Calculated properties

Sn₂Te₅ in #12 was studied in r²SCAN+rVV10, harmonic, where its lowest optical phonon at Γ (negative if imaginary) by r2SCAN equals 24 cm⁻¹, its highest phonon at Γ without the LO shift by r2SCAN equals 173 cm⁻¹, its lowest phonon among the waves that double the cell (negative if imaginary) by r2SCAN equals 16 cm⁻¹, its most imaginary phonon (negative, or 0 if there is none) by r2SCAN equals 0 cm⁻¹, its top of the phonon spectrum by r2SCAN equals 179 cm⁻¹ and its mean phonon frequency by r2SCAN equals 89 cm⁻¹. Within r²SCAN, harmonic, LiCuAl7O14H5 in R3m is found to have a lowest optical phonon at Γ (negative if imaginary) by r2SCAN of 29 cm⁻¹, a highest phonon at Γ without the LO shift by r2SCAN of 2042 cm⁻¹ and a top of the phonon spectrum by r2SCAN of 2043 cm⁻¹. PbSc₂S₄ in #63 was studied in r²SCAN, harmonic, where its lowest optical phonon at Γ (negative if imaginary) by r2SCAN equals -37 cm⁻¹, its highest phonon at Γ without the LO shift by r2SCAN equals 355 cm⁻¹, its lowest phonon among the waves that double the cell (negative if imaginary) by r2SCAN equals -27 cm⁻¹, its most imaginary phonon (negative, or 0 if there is none) by r2SCAN equals -37 cm⁻¹ and its top of the phonon spectrum by r2SCAN equals 375 cm⁻¹.